Simulation summary

Crystal & Symmetry & Method & Remark & Result \\
\hline
Ga4GeS4 & Pa-3 & r2SCAN & - & unit cell volume 1530 Å³; number of atoms in the cell 72; volume per atom 21.25 Å³ \\
Al$_{3}$PAs$_{2}$ & P6$_{3}$mc & r2SCAN & - & unit cell volume 265.0 Å³; number of atoms in the cell 12; volume per atom 22.08 Å³ \\
ordered InP$_{0.5}$As$_{0.5}$ & P3m1 & HSE06 & - & unit cell volume (12 atoms) 324.7 Å³ \\
GaNa$_{2}$BO$_{4}$ & I-4 & HSE06 & - & unit cell volume 170.9 Å³; number of formula units Z 2 \\
Li$_{4}$SiSb$_{3}$ & Im-3m & r2SCAN & - & conventional cell volume 313.3 Å³; number of formula units Z 2 \\
MnO$_{3}$ & P4/mmm & r2SCAN+U & - & unit cell volume 49.44 Å³; number of atoms in the cell 4 \\
CoIr3Sb4Te4 & R3 & SevenNet-0 (machine-learned potential) & - & unit cell volume (hexagonal axes, 36 atoms) 804.7 Å³ \\
MnCd$_{3}$Cl$_{8}$ & R-3m & r2SCAN+U+rVV10 & - & cell volume V (hexagonal axes) 873.0 Å³; number of formula units Z 3 \\
BaInAlSi & P1 & r2SCAN & - & unit cell volume (16 atoms) 441.6 Å³ \\
CuNi$_{2}$MnN & P4/mmm & PBEsol & not the ground state & unit cell volume (5 atoms) 51.88 Å³ \\
Heusler Ru2TaAl & Fm-3m & r2SCAN & - & volume of the unit cell (16 atoms) 232.2 Å³ \\
MgPd2Cu & Fm-3m & LDA & - & unit cell volume 217.4 Å³; number of atoms in the cell 16 \\
PtVSi & F-43m & PBEsol & - & conventional cell volume (Z = 4) 192.1 Å³ \\
KCl$_{3}$ & R-3m & LDA & - & unit cell volume (hexagonal axes) 420.0 Å³; number of atoms in the cell 12 \\
A15 Mo$_{3}$Ge & - & r2SCAN & - & conventional cell volume (8 atoms) 120.0 Å³ \\
InHgTlBr$_{6}$ & P312 & r2SCAN & - & volume of the conventional unit cell (9 atoms) 318.0 Å³ \\